{"compound": "cubic LiLaMg₂ intermetallic", "space_group": "F4̄3m", "method": "a learned potential, Reuss's bound at 300 K, on a structure that the potential relaxed and DFT didn't", "Reuss bulk modulus at 300 K by a learned potential [GPa]": 29.4}
{"compound": "corundum-type Mg₄Nb₂O₉", "method": "a learned potential, Reuss's bound at 300 K, on a structure that the potential relaxed and DFT didn't", "Reuss bulk modulus at 300 K by a learned potential [GPa]": 155.5}